First-principles data

Q: What does DFT-r2SCAN give for rhombohedral Y2SeS (R3m, no. 160)?
A: The Y 4d PDOS at EF (states/eV/Y atom) is 0.20, the Se 4p PDOS at EF (states/eV/Se atom) is 0.015 and the S 3p PDOS at EF (states/eV/S atom) is 0.014.

Q: What does DFT-r2SCAN give for rhombohedral CuPd4BaSb2 (R-3m, no. 166)?
A: The Ba 5d PDOS at EF (states/eV/Ba atom) is 0.48, the Pd 4d PDOS at EF (states/eV/Pd atom) is 0.43, the Cu 3d PDOS at EF (states/eV/Cu atom) is 0.20, the Sb 5s PDOS at EF (states/eV/Sb atom) is 0.060 and the Sb 5p PDOS at EF (states/eV/Sb atom) is 0.84.

Task: estimate the DFT-r2SCAN result for tetragonal ZnPdCa2 (P4/mmm, no. 123).
Answer: Ca 3d PDOS at EF (states/eV/Ca atom) 0.65, Pd 4d PDOS at EF (states/eV/Pd atom) 0.098 and Zn 3d PDOS at EF (states/eV/Zn atom) 0.006

Q: What does DFT-r2SCAN give for triclinic Sn3Y2 (P-1, no. 2)?
A: The Y 4d PDOS at EF (states/eV/Y atom) is 0.67, the Sn 5s PDOS at EF (states/eV/Sn atom) is 0.032 and the Sn 5p PDOS at EF (states/eV/Sn atom) is 0.27.

Q: What does DFT-r2SCAN give for tetragonal Rh5Sc2P2 (P4/mmm, no. 123)?
A: The Sc 3d PDOS at EF (states/eV/Sc atom) is 0.21, the Rh 4d PDOS at EF (states/eV/Rh atom) is 0.46 and the P 3p PDOS at EF (states/eV/P atom) is 0.13.

Task: estimate the DFT-r2SCAN result for NbNi7As2 (I4/mmm).
Answer: Nb 4d PDOS at EF (states/eV/Nb atom) 0.83, Ni 3d PDOS at EF (states/eV/Ni atom) 0.38, As 4s PDOS at EF (states/eV/As atom) 0.029 and As 4p PDOS at EF (states/eV/As atom) 0.31

Q: What does DFT-r2SCAN give for MoPt6In (P4/mmm)?
A: The Mo 4d PDOS at EF (states/eV/Mo atom) is 1.28, the Pt 5d PDOS at EF (states/eV/Pt atom) is 0.44, the In 5s PDOS at EF (states/eV/In atom) is 0.015 and the In 5p PDOS at EF (states/eV/In atom) is 0.21.

Q: What does DFT-r2SCAN give for trigonal Sn3Sc9N2 (P-3m1, no. 164)?
A: The Sc 3d PDOS at EF (states/eV/Sc atom) is 0.88, the Sn 5s PDOS at EF (states/eV/Sn atom) is 0.004, the Sn 5p PDOS at EF (states/eV/Sn atom) is 0.087 and the N 2p PDOS at EF (states/eV/N atom) is 0.043.

Q: What does DFT-r2SCAN give for MgPd3 (Fm-3m)?
A: The Pd 4d PDOS at EF (states/eV/Pd atom) is 0.22.

Task: estimate the DFT-r2SCAN result for orthorhombic Ta2MnSrN4 (Cmcm, no. 63).
Answer: Sr 4d PDOS at EF (states/eV/Sr atom) 0.010, Mn 3d PDOS at EF (states/eV/Mn atom) 0.090, Ta 5d PDOS at EF (states/eV/Ta atom) 0.12 and N 2p PDOS at EF (states/eV/N atom) 0.022

Task: estimate the DFT-r2SCAN result for tetragonal Zr3Mg5 (P4/mmm, no. 123).
Answer: Zr 4d PDOS at EF (states/eV/Zr atom) 0.73

Task: estimate the DFT-r2SCAN result for hexagonal CoTi6Ge2 (P-62m, no. 189).
Answer: Ti 3d PDOS at EF (states/eV/Ti atom) 0.82, Co 3d PDOS at EF (states/eV/Co atom) 0.52, Ge 4s PDOS at EF (states/eV/Ge atom) 0.008 and Ge 4p PDOS at EF (states/eV/Ge atom) 0.16